Calculated properties

HSEsol run on tetragonal Al2TeS (#123) finished: unit cell volume = 82.89 Å³, number of atoms in the cell = 4